Calculated properties

| Crystal | Symmetry | Theory | Result |
|---|---|---|---|
| stannite-type CuMn2InSe4 | - | r2SCAN meta-GGA | unit-cell volume (Z = 2) 395.0 Å³ |
| V3Co7 | No. 12 | MEAM (force field) | unit cell volume (Z = 2) 225.5 Å³ |
| body-centered cubic vanadium | - | DFT (PBEsol) | cell volume V (2 atoms) 25.92 Å³ |
| La2CdSi2 | No. 71 | PET-OMAD-S (machine-learned potential) | volume of the unit cell 236.3 Å³; number of atoms in the cell 10 |
| Y4Co3RuO14 | No. 166 | r²SCAN+U | unit-cell volume (hexagonal axes) 731.9 Å³; number of atoms in the cell 66; volume per atom 11.09 Å³ |
| C24H26N8 | No. 2 | r²SCAN+rVV10 | unit-cell volume 510.4 Å³; number of atoms in the cell 58 |
| Hf2TaNbRe2 | C2/m | SevenNet-0 (machine-learned potential) | volume of the unit cell 224.8 Å³; number of formula units Z 2 |
| SrPtSi2Ge | No. 107 | PET-OMAD-S (machine-learned potential) | cell volume V (Z = 2) 188.4 Å³ |
| La3GaO6 | No. 36 | HSE06 hybrid DFT | unit cell volume (Z = 4) 629.2 Å³; volume per atom 15.73 Å³ |
| Rh4Cu | No. 87 | DFT (PBEsol) | conventional cell volume 131.5 Å³; number of formula units Z 2 |
| K3Ag2O4 | No. 12 | r2SCAN meta-GGA | unit cell volume (18 atoms) 354.8 Å³ |
| zinc metastannate | No. 12 | rigid-ion Morse (force field) | volume of the unit cell 242.5 Å³; number of formula units Z 4 |
| YZrRu6B4 | No. 47 | r2SCAN meta-GGA | unit cell volume (Z = 1) 154.0 Å³; volume per atom 12.83 Å³ |
| LiPt3Si6 | No. 71 | r2SCAN meta-GGA | conventional cell volume 301.6 Å³; number of formula units Z 2 |
| VW6O12 | No. 148 | r²SCANh | cell volume (hexagonal axes) 672.6 Å³; number of formula units Z 3 |
| VIrCoGe | P4mm | HSE06 hybrid DFT | conventional cell volume (4 atoms) 51.94 Å³ |